{"compound": "Bi2Mo3O12", "space_group": "P21/c", "system": "electrons", "method": "r2SCAN with spin–orbit coupling", "S (300 K, doping 1e+18 cm⁻³) [uV/K]": -632, "S (300 K, doping 1e+19 cm⁻³) [uV/K]": -435, "S (300 K, doping 1e+20 cm⁻³) [uV/K]": -242, "S (300 K, doping 1e+21 cm⁻³) [uV/K]": -78}
{"compound": "TiNb2Bi", "space_group": "Cmcm", "method": "r²SCAN", "ρλ along the worst axis [×10⁻¹⁶ Ω m²]": 31.9}